{"formula": "MgSi2B12", "sg": "Pnma", "case": "at 300 K", "xc": "DFT (r2SCAN)", "upper cut-off frequency enclosing 50% of the integrated spectral thermal conductivity κ(ω) for 100 nm grains [cm⁻¹]": 184, "upper cut-off frequency enclosing 90% of the integrated spectral thermal conductivity κ(ω) for 100 nm grains [cm⁻¹]": 401}
{"formula": "AgP15", "sg": "P-1", "case": "at 600 K", "xc": "r2SCAN+rVV10", "upper cut-off frequency enclosing 50% of the integrated spectral thermal conductivity κ(ω) for 100 nm grains [cm⁻¹]": 149, "upper cut-off frequency enclosing 90% of the integrated spectral thermal conductivity κ(ω) for 100 nm grains [cm⁻¹]": 230}
{"formula": "trirutile iron tellurate", "case": "at 300 K", "xc": "r2SCAN+U", "upper cut-off frequency enclosing 50% of the integrated spectral thermal conductivity κ(ω) for 100 nm grains [cm⁻¹]": 118, "upper cut-off frequency enclosing 90% of the integrated spectral thermal conductivity κ(ω) for 100 nm grains [cm⁻¹]": 269}
{"formula": "MnFe2F6", "sg": "P42/mnm", "case": "at 300 K", "xc": "r2SCAN+U", "upper cut-off frequency enclosing 50% of the integrated spectral thermal conductivity κ(ω) for 100 nm grains [cm⁻¹]": 87, "upper cut-off frequency enclosing 90% of the integrated spectral thermal conductivity κ(ω) for 100 nm grains [cm⁻¹]": 200}
{"formula": "M′-type neodymium tantalate", "case": "at 600 K", "xc": "DFT (r2SCAN)", "upper cut-off frequency enclosing 50% of the integrated spectral thermal conductivity κ(ω) for 100 nm grains [cm⁻¹]": 82, "upper cut-off frequency enclosing 90% of the integrated spectral thermal conductivity κ(ω) for 100 nm grains [cm⁻¹]": 418}
{"formula": "BaV(PO4)2", "sg": "C2/m", "case": "at 300 K", "xc": "r2SCAN+U", "upper cut-off frequency enclosing 50% of the integrated spectral thermal conductivity κ(ω) for 100 nm grains [cm⁻¹]": 135, "upper cut-off frequency enclosing 90% of the integrated spectral thermal conductivity κ(ω) for 100 nm grains [cm⁻¹]": 401}
{"formula": "RhSiTe3", "sg": "R-3", "case": "at 600 K", "xc": "r2SCAN+rVV10", "upper cut-off frequency enclosing 50% of the integrated spectral thermal conductivity κ(ω) for 100 nm grains [cm⁻¹]": 48, "upper cut-off frequency enclosing 90% of the integrated spectral thermal conductivity κ(ω) for 100 nm grains [cm⁻¹]": 90}
{"formula": "InGeSbO6", "sg": "P42nm", "case": "at 600 K", "xc": "DFT (r2SCAN)", "upper cut-off frequency enclosing 50% of the integrated spectral thermal conductivity κ(ω) for 100 nm grains [cm⁻¹]": 111, "upper cut-off frequency enclosing 90% of the integrated spectral thermal conductivity κ(ω) for 100 nm grains [cm⁻¹]": 254}
{"formula": "CsGdS2", "sg": "P63/mmc", "case": "at 600 K", "xc": "r2SCAN+rVV10", "upper cut-off frequency enclosing 50% of the integrated spectral thermal conductivity κ(ω) for 100 nm grains [cm⁻¹]": 57, "upper cut-off frequency enclosing 90% of the integrated spectral thermal conductivity κ(ω) for 100 nm grains [cm⁻¹]": 111}
{"formula": "PdGeS3", "sg": "C2/m", "case": "at 300 K", "xc": "r2SCAN+rVV10", "upper cut-off frequency enclosing 50% of the integrated spectral thermal conductivity κ(ω) for 100 nm grains [cm⁻¹]": 88, "upper cut-off frequency enclosing 90% of the integrated spectral thermal conductivity κ(ω) for 100 nm grains [cm⁻¹]": 156}
{"formula": "LaCoB3O7", "sg": "Cmme", "case": "at 300 K", "xc": "r2SCAN+U", "upper cut-off frequency enclosing 50% of the integrated spectral thermal conductivity κ(ω) for 100 nm grains [cm⁻¹]": 168, "upper cut-off frequency enclosing 90% of the integrated spectral thermal conductivity κ(ω) for 100 nm grains [cm⁻¹]": 567}
{"formula": "SrCa2O3", "sg": "P-3m1", "case": "at 300 K", "xc": "DFT (r2SCAN)", "upper cut-off frequency enclosing 50% of the integrated spectral thermal conductivity κ(ω) for 100 nm grains [cm⁻¹]": 131, "upper cut-off frequency enclosing 90% of the integrated spectral thermal conductivity κ(ω) for 100 nm grains [cm⁻¹]": 293}
{"formula": "TmPS", "sg": "Pnma", "case": "at 600 K", "xc": "DFT (r2SCAN)", "upper cut-off frequency enclosing 50% of the integrated spectral thermal conductivity κ(ω) for 100 nm grains [cm⁻¹]": 78, "upper cut-off frequency enclosing 90% of the integrated spectral thermal conductivity κ(ω) for 100 nm grains [cm⁻¹]": 197}
{"formula": "BaSr2S3", "sg": "Immm", "case": "at 600 K", "xc": "r2SCAN+rVV10", "upper cut-off frequency enclosing 50% of the integrated spectral thermal conductivity κ(ω) for 100 nm grains [cm⁻¹]": 67, "upper cut-off frequency enclosing 90% of the integrated spectral thermal conductivity κ(ω) for 100 nm grains [cm⁻¹]": 133}
{"formula": "manganese selenate", "sg": "Cmcm", "case": "at 600 K", "xc": "r2SCAN+U", "upper cut-off frequency enclosing 50% of the integrated spectral thermal conductivity κ(ω) for 100 nm grains [cm⁻¹]": 74, "upper cut-off frequency enclosing 90% of the integrated spectral thermal conductivity κ(ω) for 100 nm grains [cm⁻¹]": 208}
{"formula": "type-II clathrate Si", "sg": "Fd-3m", "case": "at 600 K", "xc": "DFT (r2SCAN)", "upper cut-off frequency enclosing 50% of the integrated spectral thermal conductivity κ(ω) for 100 nm grains [cm⁻¹]": 105, "upper cut-off frequency enclosing 90% of the integrated spectral thermal conductivity κ(ω) for 100 nm grains [cm⁻¹]": 227}